Computed values

| Crystal | Space group | Case | Theory | Result |
|---|---|---|---|---|
| La2MnAgAs2O2 | P-4m2 | (102) surface, ending in MnO over As | DFT (r2SCAN) | WF 3.69 eV |
| Ba2MgBiSb | Cmc21 | Al on Mg's site | hybrid DFT (HSE06) | E(0/+1) - E_VBM 1.18 eV; E_CBM - E(0/+1) 0.02 eV |
| monoclinic Li2Mn(SO4)2 | P2_1/c | - | r2SCAN+U | high-frequency edge of the phonon DOS 1233 1/cm; phonon band center 491 1/cm; Debye temperature from the mean phonon frequency 943 K; widest gap in the phonon density of states 342 1/cm; E_ZPE 91.4 meV/atom; specific heat cv at 298 K 0.813 J/g·K |
| WTi2C2Si | P63/mmc | Sb substituting for Si, 1 in 8 | AM05 | DOS near EF (about ±0.4 eV) 0.481 states/eV per atom |